First-principles data

HfRh3 (space group Pm-3m) by r²SCAN -> wavelength of the reflectance dip 510 nm, reflectivity at the dip wavelength 34 %
NaYMgWO6 (space group P2_1) by r²SCAN -> effective hole mass parallel to b 4.4 m₀, hole eff. mass (4° from bc-plane normal) 12 m₀, effective hole mass along a direction tilted 4° from the c axis 32 m₀
Al2GeO5 (space group Cmcm) by r²SCAN -> per-atom electron population of the occupied O(2p) states 5.1, DOS-weighted average of E − E_VBM over occupied O 2p states -2.50 eV
(101)-oriented HgZn2Te3 surface (space group Cc) by r2SCAN+rVV10 -> E_surf 0.37 J m-2
LiEuUF8 (space group I-4) by r2SCAN+U -> per-atom electron population of the occupied U(5f) states 2.5, occupied U 5f band center relative to the Fermi level -1.58 eV, per-atom electron population of the occupied F(2p) states 5.5, occupied F 2p band center relative to the Fermi level -4.52 eV
Sr3VN3 (space group Cmcm), temperature: 300 K by r²SCAN -> κph 4.1 W/(m K), κL (isotopically pure) 4.1 W/(m K), κ_lat (grain size 100 nm) 2.4 W/(m K), thermal diffusivity α (lattice only) 2.2 mm²/s, volumetric heat capacity at constant volume 1.87 MJ/(m³ K), anharmonic phonon linewidth as a percentage of phonon frequency (weighted by heat capacity) 2.8
Cs2PrTe2Br (space group P-3m1) by r2SCAN+rVV10, without spin-orbit coupling, averaged at 300 K, over all directions -> average effective mass of holes 0.73 m₀
CdGa2TeSe3 (space group P1) by r2SCAN+rVV10 -> average QTAIM charge of Cd 0.74 e, average QTAIM charge of Ga 0.98 e, average QTAIM charge of Te -0.46 e, average QTAIM charge of Se -0.74 e
orthorhombic antiperovskite Ba3GeO(010) on orthorhombic Ba2ZnSb2(011) by r2SCAN+rVV10 with HSE06 band edges -> valence band offset Ev(Ba3GeO) − Ev(Ba2ZnSb2) 0.219 eV, conduction band offset Ec(Ba3GeO) − Ec(Ba2ZnSb2) 0.184 eV
beta-Ga2O3 (space group C2/m), C on O's site next to Ti on Ga's site by r²SCAN -> metastable (+3/+4) defect level above the top of the valence band 0.67 eV, metastable (+2/+3) defect level above the top of the valence band 1.32 eV, metastable (+1/+2) defect level above the top of the valence band 0.76 eV, metastable (0/+1) defect level above the top of the valence band 2.24 eV, metastable (-1/0) defect level above the top of the valence band 2.42 eV
a-O-Zr-Si (16.7 at.% Zr and 16.7 at.% Si, balance O), Y_Zr, mean across sites by HSE (remark: this method failed its lab check; a learned potential made the glass) -> (-1/0) defect level above the top of the valence band 1.11 eV, (-1/0) defect level below the bottom of the conduction band 4.46 eV
baylissite (K2Mg(CO3)2·4H2O), (10-1) slab, H termination above H, O2H2, O and KC, from the bulk band edges by HSE -> VBM depth below vacuum 6.50 eV